Q: What does r2SCAN+D3(BJ) give for Pb2CdI6 (space group P-31m) (at 6 GPa) (remark: without LO-TO splitting)?
A: The highest zone-center phonon is 144 cm⁻¹.

Q: What does r2SCAN+rVV10 give for CsAgHfTe3 (space group P21/m)?
A: The volume is 34 Å³ per atom.

Task: estimate the HSE06 hybrid DFT result for Na2HgOBr2 (space group Cmcm, no. 63).
Answer: calculated least direct gap 4.12 eV, calculated band gap with spin-orbit coupling 3.89 eV and calculated least direct gap with spin-orbit coupling 4.05 eV

Task: estimate the r2SCAN meta-GGA result for Cr3Pt (space group Pm-3n, no. 223).
Answer: absorption of a small sphere in water (400 to 700 nm) 11 μm²/μm³ and absorption of a small sphere in water (700 to 1350 nm) 4.4 μm²/μm³